We ran r2SCAN+rVV10 on RbPuTe<sub>2</sub> (No. 194) and found that its electron mass (in the ab plane) is 6.7 m_e.

We ran r2SCAN+SOC on ZrTaAg (No. 129) and found that its density of states within about 0.4 eV of the Fermi level is 0.830 states/eV per atom.

When Ac3Cu2CmO8 (P4mm) is calculated with r2SCAN+U, the states at the Fermi level per eV per atom of its element (Cu 3d) is 0.15, the states at the Fermi level per eV per atom of its element (Ac 6d) is 0.007, the states at the Fermi level per eV per atom of its element (Ac 5f) is 0.006, the states at the Fermi level per eV per atom of its element (Cm 6d) is 0.047, the states at the Fermi level per eV per atom of its element (Cm 5f) is 1.32 and the states at the Fermi level per eV per atom of its element (O 2p) is 0.12.

We ran rev-vdW-DF2 on orthorhombic SnSe (No. 62) (sheared by +2.25% between the [100] and [001] axes) and found that its hole mass (harmonic mean over directions) is 0.263 m_e, its energy relative to the unstrained cell is 0.614 meV/atom and its shear stress is 0.319 GPa. Measurements on unstrained SnSe (orthorhombic, distorted NaCl, Pnma) find a hole mass of 0.15 m_e.

When Mg on Bi's site in Bi2P4O13 (C2/c) is calculated with r2SCAN with HSE06 band edges (remark: further charges may be stable), the unpaired electrons (charge 0) is 1 and the unpaired electrons (charge -1) is 0.00.

When Cd2GeSiP4 (I-4) is calculated with r2SCAN + SOC, the undoped conductivity over relaxation time (a, 900 K) is 0.00040 ×10¹⁸ per Ω m s and the undoped conductivity over relaxation time (c, 900 K) is 0.00044 ×10¹⁸ per Ω m s.

We ran r2SCAN with HSE06 band edges on antisite Mg on the Sn sublattice (Mg<sub>Sn</sub>) in olivine-type Mg<sub>2</sub>SnS<sub>4</sub> (growth conditions giving the lowest defect formation energy) (remark: further charges may be stable) and found that its formation energy with Fermi level in mid gap is 1.68 eV.

When Ba2ZnGeO (P21/m) is calculated with r2SCAN+rVV10, the elastic constant (C46) is -0.4 GPa.

When Nb<sub>2</sub>V<sub>3</sub>Ga (No. 194) is calculated with r2SCAN meta-GGA, the plasma frequency is 3.66 eV, the rms Fermi velocity is 2.72 ×10⁵ m/s and the resistivity times mean free path is 10.9 ×10⁻¹⁶ Ω m².

We ran r2SCAN meta-GGA on β-La<sub>2</sub>WO<sub>6</sub> (300 K) and found that its cubic forces at classical thermal displacements percent of harmonic is 15, its four phonon percent of heat carrying phonons scattering is 15 and its tunnelling percent of conductivity is 70.

We ran r2SCAN meta-GGA on a film of LaRh<sub>2</sub> on AlGaN<sub>2</sub>(0001) and found that its interface energy is 1.04 J/m².

When La2Mg4PdPt (Amm2) is calculated with r2SCAN meta-GGA, the states at Fermi level with spin-orbit coupling is 0.51 per eV per atom.

We ran r2SCAN meta-GGA on the largely disordered Zn<sub>3</sub>W/a-HfO<sub>2</sub> interface, with 4.5 O/nm² at the interface (remark: a learned potential made the glass; this method failed its lab check) and found that its effective work function is 4.563 eV.

We ran r2SCAN+rVV10 with HSE06 band edges on an As substitutional on S (As<sub>S</sub>) in P<sub>2</sub>TeS<sub>6</sub> (No. 146) (Wyckoff position 9b at (0, 0.68, 0.14), most favourable chemical potential limit for the defect) and found that its formation energy with Fermi level in mid gap is 1.47 eV.

When NaPO<sub>3</sub> (No. 2) is calculated with HSE06 hybrid DFT, the theoretical band gap is 7.20 eV.

We ran a learned potential on melt-quenched amorphous Al<sub>0.63</sub>Si<sub>0.37</sub>O<sub>0.896</sub>N<sub>0.526</sub> and found that its density is 2.896 g/cm³, its number density is 86.030 atoms/nm³ and its mean coordination of the cations is 4.197.

When a W substitutional on Nb (W<sub>Nb</sub>) in Ba<sub>3</sub>ZnNb<sub>2</sub>O<sub>9</sub> (No. 164) is calculated with r2SCAN with HSE06 band edges (remark: further charges may be stable), the zero phonon line (hole capture at charge 0) is 3.64 eV, the relaxation energy (hole capture at charge 0) is 0.84 eV, the mean phonon energy (hole capture at charge 0) is 80 meV, the lower bound on the Huang Rhys factor (hole capture at charge 0) is 10.5, the classical barrier to nonradiative capture (hole capture at charge 0) is 2.35 eV and the emission peak if radiative (hole capture at charge 0) is 2.81 eV.

When a vacant Ba site (Va<sub>Ba</sub>) in 1:2 ordered perovskite Ba<sub>3</sub>MgTa<sub>2</sub>O<sub>9</sub> (crystallographic site 2d, x/a = 1/3, y/b = 2/3, z/c = 0.34) is calculated with r2SCAN with HSE06 band edges (remark: further charges may be stable), the zero phonon line (electron capture at charge -1) is 3.98 eV, the relaxation energy (electron capture at charge -1) is 1.26 eV, the mean phonon energy (electron capture at charge -1) is 52 meV, the lower bound on the Huang Rhys factor (electron capture at charge -1) is 24.2, the classical barrier to nonradiative capture (electron capture at charge -1) is 1.47 eV and the emission peak if radiative (electron capture at charge -1) is 2.72 eV.

When the (100) surface of Ni2MnIn (Fm-3m) (ending in half a plane of Ni over MnIn) is calculated with r2SCAN meta-GGA, the moment within spheres of topmost atoms (Ni) is 0.72 μB and the moment within spheres of topmost atoms (Mn) is 3.84 μB.

When ordered Cs<sub>0.5</sub>Li<sub>0.5</sub>Cl (No. 129) is calculated with r2SCAN+rVV10, the nearest neighbours (Li–Cl) is 2.33 Å and the nearest neighbours (Cs–Cl) is 3.44 Å.

When LiLuC (F-43m) is calculated with PET-OMAD-S+D3(BJ) (machine-learned potential) (remark: without LO-TO splitting), the highest zone-center phonon is 476 cm-1.

We ran r2SCAN meta-GGA on the (100) face of NaAuO<sub>2</sub> (No. 63) (outermost layer NaAuO<sub>2</sub>, subsurface NaAuO<sub>2</sub>) and found that its outer atoms move out from slab middle (Na) is -0.20 Å, its outer atoms move out from slab middle (O) is -0.07 Å and its outer atoms move out from slab middle (Au) is -0.05 Å.

We ran r2SCAN+rVV10 on OsBr<sub>5</sub>Cl (No. 2) and found that its formation energy is -0.19 eV/atom.

When Cd6TeS5 (P1) is calculated with optB88-vdW (remark: doubtful: it includes the strain energy of another functional's geometry), the energy of mixing from CdTe and CdS in the P3121 structure is 22.50 meV/atom.

We ran r2SCAN meta-GGA on Tb3Au3Sb4 (I-43d) (at 600 K) and found that its frequency below which heat is carried in 100 nm grains (50%) is 29 cm-1 and its frequency below which heat is carried in 100 nm grains (90%) is 73 cm-1.

We ran r2SCAN+rVV10 on Mn<sub>2</sub>InTiTe<sub>5</sub> (No. 1) and found that its largest atomic moment is 4.32 μB, its magnetisation is 0.01 T, its size of the spin polarisation at Fermi level is 33 % and its lead of parallel spins over the best other order is -213 meV per magnetic atom.

When Cd<sub>6</sub>S<sub>2</sub>SeTe<sub>3</sub> (No. 8) ((001) biaxial strain, ε = +2%) is calculated with r2SCAN meta-GGA, the lattice constant a is 14.98 Å, the lattice constant b is 4.531 Å, the lattice constant c is 12.10 Å, the density is 5.352 g/cm³, the mean distance to the nearest neighbour is 2.667 Å and the shortest distance from Te to its first shell of neighbours is 2.795 Å.

When a Ga substitutional on Al (Ga<sub>Al</sub>) in Ti<sub>2</sub>Cu<sub>3</sub>Al (No. 194) (1 in every 6 substituted) is calculated with AM05 (remark: doubtful: it includes the strain energy of another functional's geometry), the substitution energy is -0.11 eV.

We ran r2SCAN+rVV10 on NaUCl<sub>6</sub> (No. 12) and found that its magnetisation is 0.051 T.

When LaPtZnGa<sub>2</sub> (No. 44) is calculated with r2SCAN meta-GGA, the nearest neighbours (Pt–Ga) is 2.48 Å, the nearest neighbours (Pt–Zn) is 2.56 Å and the nearest neighbours (La–Ga) is 3.26 Å.

When Zr<sub>3</sub>Ni<sub>4</sub>Bi<sub>2</sub>Sb<sub>2</sub> (No. 121) is calculated with r2SCAN meta-GGA, the bulk over shear modulus is 1.76, the longitudinal sound speed is 4.79 km/s, the transverse sound speed is 2.73 km/s, the mean sound speed is 3.03 km/s, the Debye temperature is 328 K and the minimum lattice thermal conductivity is 0.76 W/(m K).

When a N substitutional on O (N<sub>O</sub>) in BiGaTeO<sub>6</sub> (No. 149) is calculated with r2SCAN with HSE06 band edges (remark: further charges may be stable), the emission width at 300 K (electron capture at charge 0) is 0.63 eV.